Calculated properties

At the r2SCAN+rVV10 level, ordered RuTe0.5Se1.5 (Pm, no. 6) shows a small-sphere absorption in water over the 400–700 nm range of 11 μm²/μm³ and a small-sphere absorption in water over the 700–1350 nm range of 3.3 μm²/μm³.

According to DFT-r2SCAN, Y3Zn3Ga2 (Cmcm, no. 63) has a L* value of 77, a CIELAB red-green coordinate a* of 2, a color parameter b* of 7 and a CIELAB chroma of 7.

At the DFT-r2SCAN level, the (130) surface of Hf3Si (Cmcm) shows a specific surface energy of 1.89 J m-2.

According to DFT (LDA), Pb3ZnSTe3 (R3m, no. 160) (at the lattice parameters of Hg3ZnSTe3) has a mean density of states in a window of roughly ±0.2 eV centred on EF of 0.243 states/eV per atom.